Computed values

CaCr2(PO4)2 in P-1, #2
functional: HSE06
largest unsigned sphere-projected magnetic moment among chromium sites: 3.15 μ_B

La2RuSi3 in Fmmm, #69
functional: r²SCAN
remark: metallic, and in good metals electrons carry most of the heat
K/μ: 2.25
longitudinal wave velocity: 5.07 km s⁻¹
transverse elastic wave velocity v_t: 2.68 km s⁻¹
mean sound velocity v_m: 2.99 km s⁻¹
Debye temperature θ_D: 319 K
minimal lattice thermal conductivity (k_min): 0.74 W/(m K)